formula & space group & case & theory & result & measured \\
\hline
MnSeO$_{3}$(011) & P2$_{1}$/c & top layer O, then Mn and SeO$_{2}$, from the bulk band edges & r²SCAN+U & surface electron affinity 1.97 eV & - \\
Rb2PBr5 & - & (100) film, about 12 Å thick (on the ordered crystal's own axes), with Cl for the outermost Br & HSE12s & electron affinity 3.01 eV & - \\
MgB$_{2}$S$_{4}$O$_{16}$(11$\bar{1}$) & C2/c & top layer O, then O, O, S and MgO, from the bulk band edges & HSE06 & surface electron affinity 2.35 eV & - \\
Ga$_{2}$Sr$_{3}$P$_{4}$(001) & C2/c & top layer half a layer of Sr, then GaP, from the bulk band edges & HSE06 & surface electron affinity 1.97 eV & - \\
ScSe$_{2}$(001) & C2/m & 10.4 Å slab & r2SCAN & surface electron affinity 4.14 eV & - \\
Al$_{3}$Ga$_{2}$AsSb$_{4}$(010) & Cm & 4.3 Å slab & LDA & surface electron affinity 3.87 eV & - \\
Ba2H3I & P-3m1 & (0001) surface, ending in half a plane of I over Ba, from the bulk band edges & r2SCAN & surface electron affinity 2.55 eV & - \\
TiZnBaSe$_{4}$(101) & P4/nbm & 9.6 Å slab & PBEsol & surface electron affinity 3.79 eV & - \\
Rb$_{2}$Se$_{5}$(101) & P2$_{1}$2$_{1}$2$_{1}$ & top layer Se, then Se, Se and RbSe, from the bulk band edges & HSE06 & surface electron affinity 3.36 eV & - \\
GaInPSb(11$\bar{2}$0) & P3m1 & 8.4 Å slab & r²SCAN+rVV10 & surface electron affinity 3.90 eV & - \\
vacancy-ordered double perovskite PdRb$_{2}$Br$_{6}$(110) & - & top layer 2 Br, then Rb$_{2}$PdBr$_{2}$, from the bulk band edges & r²SCAN+rVV10 & surface electron affinity 6.21 eV & - \\
delafossite TaCuN$_{2}$(01$\bar{1}$2) & R$\bar{3}$m & top layer N, then CuTa, from the bulk band edges & HSE06 & surface electron affinity 4.05 eV & - \\
ZnCdMg$_{14}$O$_{16}$(100) & Pmmm & top layer Mg$_{6}$CdZnO$_{8}$, then Mg$_{8}$O$_{8}$, from the bulk band edges & HSE06 & surface electron affinity 0.48 eV & - \\
Al$_{4}$BaO$_{7}$(100) & Pmn2$_{1}$ & top layer BaO, then Al, from the bulk band edges & HSE06 & surface electron affinity 0.56 eV & - \\
Hg$_{2}$MgTe$_{3}$(110) & Cmc2$_{1}$ & top layer MgHgTe$_{2}$, then Hg$_{2}$Te$_{2}$, from the bulk band edges & r²SCAN+rVV10 & surface electron affinity 4.54 eV & - \\
Pb4SnS3Se2 & Cm & (010) surface, 6.3 Å film & r2SCAN & surface electron affinity 3.81 eV & - \\
C$_{8}$H$_{10}$K$_{4}$O$_{13}$(001) & C2 & top layer H, then KO$_{2}$, from the bulk band edges & r²SCAN+rVV10 & surface electron affinity 0.98 eV & - \\
chalcopyrite CuBSe$_{2}$(101) & I$\bar{4}$2d & top layer Se, then B, from the bulk band edges & HSE06 & surface electron affinity 3.27 eV & - \\
BiAl2S4 & P4/nnc & (100) surface, ending in 2 S over BiAl2, from the bulk band edges & r2SCAN & surface electron affinity 3.92 eV & - \\
Ag2PO3F & C2/c & (001) surface, ending in half a plane of Ag over F, from the bulk band edges & r2SCAN & surface electron affinity 5.15 eV & - \\
jarosite-type KFe$_{3}$Se$_{2}$O$_{14}$H$_{6}$(01$\bar{1}$2) & - & top layer 2 O, then 2 H, from the bulk band edges & r²SCAN+U & surface electron affinity 4.73 eV & - \\
Pb$_{2}$O$_{5}$S(110) & C2/m & top layer Pb, then O, from the bulk band edges & r2SCAN & surface electron affinity 2.10 eV & - \\
Mg2RuH6 & Fm-3m & (111) surface, 3.8 Å film & SCAN & surface electron affinity 1.65 eV & - \\
La$_{3}$SbO$_{7}$(100) & Cmcm & top layer La, then 3 O, from the bulk band edges & HSE06 & surface electron affinity -1.01 eV & - \\
CdRbBr$_{3}$(001) & Pnma & top layer Br, then Cd, from the bulk band edges & HSE06 & surface electron affinity 3.64 eV & - \\
monoclinic fergusonite NbLuO$_{4}$(010) & - & top layer 2 O, then Lu, from the bulk band edges & r2SCAN & surface electron affinity 3.74 eV & - \\
CuNa$_{2}$KO$_{2}$(100) & I4mm & top layer CuNa2KO2, then CuNa2KO2, from the bulk band edges & r2SCAN & surface electron affinity 1.00 eV & - \\
HgTe & P3221 & (11-20) surface, ending in Te over 2 Hg (out of 3 Hg) and Te, from the bulk band edges & HSE06 & surface electron affinity 4.40 eV & HgTe (F-43m): surface electron affinity = 5.5 eV \\
Cu$_{3}$CaO$_{4}$(111) & Pm$\bar{3}$n & top layer half a layer of Ca, then Cu$_{3}$O$_{4}$, from the bulk band edges & r2SCAN & surface electron affinity 4.17 eV & - \\
HfMgN$_{2}$(100) & I4$_{1}$/amd & top layer HfMgN2, then HfMgN2, from the bulk band edges & r2SCAN & surface electron affinity 3.05 eV & - \\
PdBi$_{2}$Li$_{8}$O$_{10}$(001) & C2/m & top layer Li, then O, from the bulk band edges & HSE06 & surface electron affinity 3.85 eV & - \\
Rb$_{2}$CsSiF$_{7}$(100) & P4/mbm & top layer Rb, then F, from the bulk band edges & r2SCAN & surface electron affinity -0.68 eV & - \\